{"formula": "ZrRh", "sg": "#221", "xc": "DFT-PBEsol", "volume of the unit cell (2 atoms) [Å³]": 34.44}
{"formula": "wurtzite boron phosphide", "xc": "SCAN", "conventional cell volume (4 atoms) [Å³]": 46.22}
{"formula": "SiO2", "sg": "I-4", "xc": "PBE+D3(BJ)", "unit cell volume [Å³]": 358.8, "number of atoms in the cell": 24}
{"formula": "Ba3Mg4Cd2As6", "sg": "#157", "xc": "DFT-r2SCAN", "conventional cell volume [Å³]": 408.2, "number of atoms in the cell": 15}
{"formula": "SiGeO4", "sg": "#1", "xc": "rigid-ion Morse (force field)", "remark": "doubtful", "cell volume [Å³]": 241.4, "number of formula units Z": 3, "volume per atom [Å³]": 13.41}
{"formula": "TaWN2", "sg": "#174", "xc": "DFT (LDA)", "cell volume V [Å³]": 130.8, "number of formula units Z": 3}
{"formula": "Ag2HgSiSe4", "sg": "#31", "xc": "DFT-PBEsol", "unit cell volume [Å³]": 401.4, "number of atoms in the cell": 16, "volume per atom [Å³]": 25.09}
{"formula": "NbFe2B2", "sg": "I4/mmm", "xc": "DFT-r2SCAN", "conventional cell volume (10 atoms) [Å³]": 100.5}
{"formula": "Ce5Sm3N8", "sg": "R-3m", "xc": "DFT-r2SCAN", "unit-cell volume (hexagonal axes, 48 atoms) [Å³]": 780.0}
{"formula": "Rb2AgSbCl6", "sg": "#225", "xc": "DFT-PBEsol", "unit cell volume [Å³]": 1158, "number of atoms in the cell": 40}
{"formula": "Hf2TaZn6", "sg": "#191", "xc": "DFT-r2SCAN", "cell volume (9 atoms) [Å³]": 143.5}
{"formula": "Sr2AuZn3", "sg": "Imm2", "xc": "DFT-r2SCAN", "cell volume [Å³]": 301.0, "number of atoms in the cell": 12, "volume per atom [Å³]": 25.08}
{"formula": "akimotoite (magnesium metasilicate)", "sg": "#148", "xc": "DFT-PBEsol", "conventional cell volume (hexagonal axes) [Å³]": 265.1, "number of atoms in the cell": 30}
{"formula": "Ga2AlP3", "sg": "#21", "xc": "GAM", "conventional cell volume [Å³]": 498.2, "number of formula units Z": 4}
{"formula": "HgZnSeTe", "sg": "R3m", "xc": "PW91", "cell volume (hexagonal axes) [Å³]": 352.4, "number of formula units Z": 3}
{"formula": "Ta63SbN64", "sg": "Fm-3m", "xc": "DFT-r2SCAN", "volume of the unit cell (512 atoms) [Å³]": 5514}